As measured, Ge3N4 (phase not stated) has a formation enthalpy of -68.2 kJ/mol (298 K). According to r2SCAN meta-GGA, Ge3N4 [Pbcn] has a formation energy of -0.09 eV atom⁻¹.
According to r2SCAN meta-GGA, V2WP3 [Pmc21] has a formation energy of -0.68 eV atom⁻¹.